formula, symmetry, case, method, result
Mg5CdS6, C2/m, at 600 K, DFT (r2SCAN), κL along a 2.4 W/m·K; κ_lat (b axis) 2.4 W/m·K; lattice thermal conductivity along the c axis 2.5 W/m·K
Sr3Cd2As2Se2, R-3m, (10-17) surface, r2SCAN+rVV10, E_surf 0.55 J m-2
monoclinic In3Ga3AsP5, "Pm, monoclinic", -, DFT-PBEsol, heat of formation -0.21 eV per atom
monoclinic Y2Ni2Al, "C2/c, monoclinic", -, DFT (r2SCAN), average Bader volume of Y 16.2 Å3; average Bader volume of Ni 22.0 Å3; average Bader volume of Al 17.0 Å3
monoclinic Ag2In4Ni2BiSb3, "C2, monoclinic", -, BEEF-vdW, V/N 23.2 Å^3/atom
Y4BiSe3, Cmmm, -, r2SCAN+rVV10, number of 4d electrons per yttrium atom in filled states 2.1; number of 6s electrons per bismuth atom in filled states 1.5; EF-referenced center of mass of the occupied Bi 6s partial DOS -11.61 eV; number of 6p electrons per bismuth atom in filled states 3.9; EF-referenced center of mass of the occupied Bi 6p partial DOS -2.90 eV; number of 4p electrons per selenium atom in filled states 4.6
RhCo6Pt, P-6m2, -, HISS, magnetic moment 1.65 μ_B/atom
rhombohedral BiNF, "R3m, rhombohedral", -, r2SCAN+rVV10, magnetic moment 0.00 μ_B/atom
YMn4B, P6/mmm, -, DFT (r2SCAN), partial DOS of Y 4d states at EF per eV and Y atom 0.60; partial DOS of Mn 3d states at EF per eV and Mn atom 0.90; partial DOS of B 2p states at EF per eV and B atom 0.19
monoclinic Ba3Al2Sb4, "C2/m, monoclinic", -, r2SCAN+rVV10, number of 5p electrons per barium atom in filled states 6.0; EF-referenced center of mass of the occupied Ba 5p partial DOS -13.98 eV; number of 3p electrons per aluminum atom in filled states 2.0; number of 5s electrons per antimony atom in filled states 1.7; EF-referenced center of mass of the occupied Sb 5s partial DOS -9.04 eV; number of 5p electrons per antimony atom in filled states 4.3
tetragonal BaRh2B2, "I4/mmm, tetragonal", -, DFT (r2SCAN), R(450 nm) 35 %; R(550 nm) 38 %; R(633 nm) 37 %; R(650 nm) 37 %
HfZr3Ir4Sb4, P-42m, -, DFT-PBEsol, bulk modulus 152 GPa